Task: estimate the HSE06 result for tetragonal CsKLi4Se2S (P4/nmm).
Answer: cell volume V (18 atoms) 413.1 Å³ and volume per atom 22.95 Å³

Task: estimate the SevenNet-0 (machine-learned potential) result for Ti8C5 (R-3m).
Answer: volume of the unit cell (hexagonal axes, Z = 3) 485.7 Å³

Q: What does PET-OMat-S (machine-learned potential) give for Ti2WAl9 (Fmmm)?
A: The conventional cell volume (48 atoms) is 743.9 Å³ and the volume per atom is 15.50 Å³.

Task: estimate the r2SCAN+rVV10 result for tetragonal LaScIr (P4/nmm).
Answer: cell volume V (Z = 2) 141.0 Å³

Task: estimate the PET-MAD-S 1.6 (machine-learned potential) result for rhombohedral SrAu4P2 (R-3m).
Answer: volume of the conventional unit cell (hexagonal axes) 422.6 Å³ and number of atoms in the cell 21

Q: What does r2SCAN+rVV10 give for orthorhombic Zr3PdAu5Al3 (Imm2)?
A: The unit cell volume is 423.5 Å³ and the number of atoms in the cell is 24.

Q: What does PBE give for rhombohedral Li4MnCo3O8 (R-3m)?
A: The unit-cell volume (hexagonal axes, 48 atoms) is 399.8 Å³ and the volume per atom is 8.329 Å³.

Q: What does r2SCAN+D3(BJ) give for cubic gallium mononitride?
A: The conventional cell volume is 92.89 Å³, the number of atoms in the cell is 8 and the volume per atom is 11.61 Å³.